Within r2SCAN+rVV10, Mo3MnS8 (space group R-3m, no. 166) (remark: another spin order may be lower) is found to have a total magnetic moment of 1.84 μB per formula unit.